Computed values

magnesium mercury selenide MgHgSe2 (I-42d), Ga atom occupying a Mg lattice site, substitution level 1/10; HSE; calculated width of the largest electronic gap close to EF: 1.439 eV; calculated energy separation between the highest filled and lowest empty states: 0.000 eV
BaMgSiS4 (P21/m); vdW-DF-cx; calculated width of the largest electronic gap close to EF: 2.546 eV; calculated energy separation between the highest filled and lowest empty states: 2.546 eV
MnSe2O5 (C2/c), neutral Mn vacancy, 32-atom cell; GGA-PBEsol (remark: doubtful); calculated width of the largest electronic gap close to EF: 0.481 eV
gallium aluminum nitride GaAlN2 (R3m), C atom occupying a N lattice site (next to 1 Al and 3 Ga), substitution level 1/16; GGA-PBEsol; calculated width of the largest electronic gap close to EF: 2.001 eV; calculated energy separation between the highest filled and lowest empty states: 0.000 eV
sodium barium ruthenium oxide NaBa3RuO6 (R-3c), Co atom occupying a Ru lattice site, substitution level 1/4; DD-r²SCANH (remark: not the ground state); calculated width of the largest electronic gap close to EF: 2.562 eV; calculated energy separation between the highest filled and lowest empty states: 2.562 eV; net spin magnetic moment per cell: 11 Bohr magnetons; maximum spin magnetic moment on a single atom: 2.007 Bohr magnetons
lanthanum aluminum oxide La3AlO6 (Cmc21), Se atom occupying an O lattice site (site 3 of 4), substitution level 1/24; HSE; calculated width of the largest electronic gap close to EF: 5.034 eV; calculated energy separation between the highest filled and lowest empty states: 5.034 eV
γ-tellurium(IV) oxide; DSH; calculated width of the largest electronic gap close to EF: 5.053 eV; calculated energy separation between the highest filled and lowest empty states: 5.053 eV; vs experiment: TeO2 (amorphous): optical gap 3.79 eV (UV optical absorption)
strontium tin oxide Sr9Sn3O2 (P-3m1), Ge atom occupying a Sn lattice site (site 2 of 2), substitution level 1/6; HSE; calculated width of the largest electronic gap close to EF: 0.346 eV; calculated energy separation between the highest filled and lowest empty states: 0.346 eV